Computed values

When rubidium thallium bismuth oxide (RbTlBi2O4) (space group C2) is calculated with MACE-MPA-0 (machine-learned potential), the volume of the conventional unit cell is 379.1 Å³ and the number of atoms in the cell is 16.

When barium tin nitride (BaSnN2) (space group P4/nmm) is calculated with r2SCAN, the cell volume V (8 atoms) is 143.1 Å³.

When VSn3S7Se (space group P3m1) is calculated with rev-vdW-DF2, the unit cell volume is 265.8 Å³ and the number of formula units Z is 1.

We ran r2SCAN on Cs2SrPb2Se4 (space group C2/m) and found that its unit cell volume (Z = 2) is 668.0 Å³.